At the r2SCAN+rVV10 level, GeNb3Te6 [Pnma] shows an elastic stiffness constant C44 of 11.3 GPa, an elastic stiffness constant C55 of 49.5 GPa and an elastic stiffness constant C66 of 11.3 GPa. According to DFT (r2SCAN), Ca5Sn3O [I4/mcm] has an elastic stiffness constant C11 of 77.5 GPa, an elastic stiffness constant C12 of 18.5 GPa, an elastic stiffness constant C13 of 22.5 GPa, an elastic stiffness constant C33 of 55.3 GPa and an elastic stiffness constant C44 of 26.2 GPa.